| Crystal | Space group | Case | Method | Remark | OER driving force of photogenerated holes at pH 7 from HSE06 [eV] |
|---|---|---|---|---|---|
| MgAl2SiP4 | Pmn21 | (010) surface plane, against: water | band alignment (HSE06, as a correction to r2SCAN+rVV10) | about 0.3 eV less on a face of like energy | 0.73 |